Formula, Space group, Theory, Result
chalcopyrite CdGeP2, I-42d, r2SCANh, unit cell volume 357.1 Å³; number of formula units Z 4
Sc₂GaAlN₄, Cm, PET-OMAD-S+D3(BJ) (machine-learned potential), unit-cell volume 157.6 Å³; number of formula units Z 2; volume per atom 9.850 Å³
Al₂AsSb, R3̄m, DFT-PBEsol, unit cell volume (hexagonal axes) 246.4 Å³; number of formula units Z 3; volume per atom 20.54 Å³
tetragonal germanium(IV) sulfide, I4̄2d, BLYP, unit cell volume (12 atoms) 334.6 Å³
NaInSe₂, R3̄m, vdW-DF2, volume of the unit cell (hexagonal axes) 324.4 Å³; number of formula units Z 3
In₁₂C₂P₃N, P1, PET-MAD-S 1.6 (machine-learned potential), cell volume 373.9 Å³; number of atoms in the cell 18
Hg₂SeTe, R3m, DFT-PBEsol, volume of the conventional unit cell (hexagonal axes) 1525 Å³; number of formula units Z 12
B2 RuZr, Pm-3m, HSEsol, cell volume V (2 atoms) 33.54 Å³
Sn3Ge, I-42d, rMS-RPBEl, cell volume 403.8 Å³; number of formula units Z 4; volume per atom 25.24 Å³
Sn5C3, Cm, PET-OMat-S (machine-learned potential), unit cell volume 334.3 Å³; number of atoms in the cell 16; volume per atom 20.89 Å³
Sc3CuZn2N, Imma, DFT-r2SCAN, cell volume V 843.4 Å³; number of formula units Z 8; volume per atom 15.06 Å³
Pb₃BiV₃O₁₂, Cc, DFT-PBE, volume of the conventional unit cell (Z = 4) 1324 Å³; volume per atom 17.42 Å³
NbV₂Si, Ama2, PET-OMat-S (machine-learned potential), unit cell volume (16 atoms) 230.6 Å³
SmRu2Ge2, I4/mmm, DFT-r2SCAN, conventional cell volume (10 atoms) 179.8 Å³
W3MoSe3Te5, Pm, r2SCAN+D3(BJ), volume of the unit cell 290.3 Å³; number of formula units Z 1
MoCo₇, Pmmm, DFT-r2SCAN, unit cell volume 92.04 Å³; number of formula units Z 1